First-principles data

| Compound | Space group | Theory | Result |
|---|---|---|---|
| Ac2Th2O6Te | P4/nmm | DFT (r2SCAN) | cell volume (Z = 2) 415.6 Å³ |
| MgCdZn4Se6 | P3m1 | PET-OMAD-S (machine-learned potential) | cell volume 287.0 Å³; number of atoms in the cell 12 |